r²SCAN, with independent particles predicts that DyNi4As2 (P42/mnm) has a film's extinction coefficient k at 193 nm of 1.81, a film's refractive index n at 193 nm of 2.00 and a thickness for an optical density of 3 at 193 nm of 58 nm.